Reported measurements

PuO2 (Fm-3m, 12 atoms per cell, powder, 298 K, 244Pu isotope, X-ray diffraction) | measured | unit cell volume 157 Å³, or 13.09 Å³ per atom